r2SCAN meta-GGA predicts that the Li-Rh compound Li2Rh [P6/mmm, #191] has a daylight through a 10 nm film of 19 %, a width of hyperbolic range of 1.17 eV and a mean interband ε2 from 800 to 2500 nm of 12.
r2SCAN meta-GGA predicts that La5B2N6 [C2/m, #12] has a daylight through a 10 nm film of 67 %, a width of hyperbolic range of 0.44 eV and a mean interband ε2 from 800 to 2500 nm of 3.3.
r2SCAN meta-GGA predicts that Sr3LaB24 (strontium lanthanum boride) [Cmmm, #65] has a daylight through a 10 nm film of 70 %, a width of hyperbolic range of 0.00 eV and a mean interband ε2 from 800 to 2500 nm of 1.5.
r2SCAN meta-GGA predicts that YSc2ZrS4 (yttrium scandium zirconium sulfide) [P2/m, #10] has a daylight through a 10 nm film of 68 %, a width of hyperbolic range of 0.00 eV and a mean interband ε2 from 800 to 2500 nm of 18.